| compound | space group | method | result | experimental value |
|---|---|---|---|---|
| FeCO3 | C2/c | HSE06 hybrid DFT | highest Fe on-site moment magnitude within atom-centered spheres 3.50 μB | FeCO3 (calcite type, R-3c): ordered moment = 5 μB (for Fe, neutron diffraction) |
| Li4Ni5O10 | P-1 | HSE06 hybrid DFT | highest Ni on-site moment magnitude within atom-centered spheres 1.69 μB; highest O on-site moment magnitude within atom-centered spheres 0.13 μB | - |
| Ti2Te2O5F5 | P21/m | HSE06 hybrid DFT | highest Ti on-site moment magnitude within atom-centered spheres 0.66 μB | - |
| iron scandium fluoride FeScF5 | P21/c | HSE06 hybrid DFT | highest Fe on-site moment magnitude within atom-centered spheres 3.40 μB | - |
| aluminum vanadium bromide Al2VBr8 | C2/m | HSE06 hybrid DFT | highest V on-site moment magnitude within atom-centered spheres 2.59 μB | - |
| CuH4P2O6 | P21/c | HSE06 hybrid DFT | highest Cu on-site moment magnitude within atom-centered spheres 0.79 μB | - |
| YCo2GeP | I4mm | HSE06 hybrid DFT | highest Co on-site moment magnitude within atom-centered spheres 1.01 μB | - |
| rubidium nickel indium fluoride Rb2Ni3InF12 | R-3m | HSE06 hybrid DFT | highest Ni on-site moment magnitude within atom-centered spheres 1.53 μB | - |
| lithium palladium chloride LiPdCl4 | P21/c | HSE06 hybrid DFT | highest Pd on-site moment magnitude within atom-centered spheres 0.57 μB; highest Cl on-site moment magnitude within atom-centered spheres 0.16 μB | - |
| molybdenum fluoride MoF5 | C2/c | HSE06 hybrid DFT | highest Mo on-site moment magnitude within atom-centered spheres 0.50 μB | - |
| Ba2MgMo4(P2O7)4 | P1 | HSE06 hybrid DFT | highest Mo on-site moment magnitude within atom-centered spheres 2.32 μB | - |
| sodium cobalt oxide Na3CoO3 | P-1 | HSE06 hybrid DFT | highest Co on-site moment magnitude within atom-centered spheres 2.82 μB; highest O on-site moment magnitude within atom-centered spheres 0.28 μB | - |
| KFe(CO3)2 | R-3 | HSE06 hybrid DFT | highest Fe on-site moment magnitude within atom-centered spheres 4.10 μB | - |
| rubidium lanthanum zinc fluoride Rb2LaZn3F12 | R-3m | HSE06 hybrid DFT | highest Zn on-site moment magnitude within atom-centered spheres 0.10 μB | - |
| rubidium strontium cadmium fluoride RbSr2CdF8 | Pmmm | HSE06 hybrid DFT | highest F on-site moment magnitude within atom-centered spheres 0.48 μB | - |
| rubidium manganese chromium oxide RbMnCr2O8 | P-1 | HSE06 hybrid DFT | highest Mn on-site moment magnitude within atom-centered spheres 3.27 μB | - |
| yttrium telluride YTe | P-6m2 | HSE06 hybrid DFT | highest Y on-site moment magnitude within atom-centered spheres 0.34 μB | - |
| PaU4O10 | I4/m | HSE06 hybrid DFT | highest U on-site moment magnitude within atom-centered spheres 1.86 μB; highest Pa on-site moment magnitude within atom-centered spheres 0.17 μB | - |
| Li2Co(CO3)2·4H2O | C2/c | HSE06 hybrid DFT | highest Co on-site moment magnitude within atom-centered spheres 2.61 μB | - |
| francium cadmium zinc fluoride Fr2CdZn3F12 | R-3m | HSE06 hybrid DFT | highest Zn on-site moment magnitude within atom-centered spheres 0.18 μB; highest F on-site moment magnitude within atom-centered spheres 0.13 μB | - |